Calculated properties

| Compound | Symmetry | Method | Result |
|---|---|---|---|
| Ir19Y5Si12 | P-62m, No. 189 | DFT-r2SCAN | mean Bader basin volume (Y) 13.8 Å³; mean Bader basin volume (Ir) 20.2 Å³; mean Bader basin volume (Si) 8.8 Å³ |
| Cu4Ti3 | I4/mmm, No. 139 | DFT-r2SCAN | mean Bader basin volume (Ti) 11.8 Å³; mean Bader basin volume (Cu) 14.9 Å³ |
| Sc6AsS3 | P21/m, No. 11 | DFT-r2SCAN | mean Bader basin volume (Sc) 14.9 Å³; mean Bader basin volume (As) 29.9 Å³; mean Bader basin volume (S) 25.9 Å³ |
| Zn5Co2Ti4 | P2/m, No. 10 | DFT-r2SCAN | mean Bader basin volume (Ti) 11.0 Å³; mean Bader basin volume (Co) 15.3 Å³; mean Bader basin volume (Zn) 17.3 Å³ |